Simulation summary

[r²SCAN] BeSnP2 (I-42d), temperature: 300, carriers: electrons, doping: 19: AMSET electron mobility along the second-best axis at 300 K = 563 cm²/Vs, Fröhlich scattering fraction for electrons in the impurity-free crystal at 300 K = 92 %, inverse electron lifetime due to polar phonons in the impurity-free crystal at 300 K = 11.5 per ps, AMSET-calculated mobility at 300 K for an electron concentration of 10¹⁹ cm⁻³ = 197 cm²/Vs, electrical conductivity σ calculated with AMSET for 10¹⁹ cm⁻³ electron doping at 300 K = 316 S/cm, maximum n-type power factor along the best axis at 300 K (AMSET) = 42.6 μW/(cm K²)